DFT results

When Y5Ni3 (P63/mcm) is calculated with r2SCAN, the total magnetic moment is 0.00 μB per formula unit.
When Ba2BiSbO6 (C2/m) is calculated with r2SCAN, the total magnetic moment is 0.00 μB per formula unit.
We ran r2SCAN+rVV10 on Pb3InS3Br (R3m) and found that its total magnetic moment is 0.00 μB per formula unit.
We ran r2SCAN on BaRhBi (C2/m) and found that its total magnetic moment is 0.00 μB per formula unit.
We ran PBE+U on Ag2Hf2MnF14 (C2/m) (remark: another spin order may be lower) and found that its total magnetic moment is 4.79 μB per formula unit.
We ran PBEsol on RhNi3Ag4 (R3m) (remark: another spin order may be lower) and found that its total magnetic moment is 1.60 μB per formula unit.
We ran r2SCAN+rVV10 on Dy3SnSe2 (Immm) (remark: 4f moments left out) and found that its total magnetic moment is 0.00 μB per formula unit.
When In2BiAs (I-42d) is calculated with r2SCAN+rVV10, the total magnetic moment is 0.00 μB per formula unit.
When BaTi2(P2O7)2 (C2/c) is calculated with r2SCAN+U, the total magnetic moment is 2.00 μB per formula unit.
When Y4GaBi (C2/c) is calculated with r2SCAN, the total magnetic moment is 2.72 μB per formula unit.
We ran r2SCAN on Mo4ZnSnB4 (C222) and found that its total magnetic moment is 0.00 μB per formula unit.
We ran HSE06 on cubic Laves phase LaCo2 (remark: another spin order may be lower) and found that its total magnetic moment is 1.94 μB per formula unit.
When KSbS2 (C2/c) is calculated with r2SCAN, the total magnetic moment is 0.00 μB per formula unit.
We ran r2SCAN+U+rVV10 on Mg5MnCl12 (C2/m) and found that its total magnetic moment is 5.00 μB per formula unit.
We ran r2SCAN+rVV10 on Ta6Nb5 (C2/m) and found that its total magnetic moment is 0.00 μB per formula unit.
We ran PBE on NiPt (R-3m) and found that its total magnetic moment is 1.05 μB per formula unit.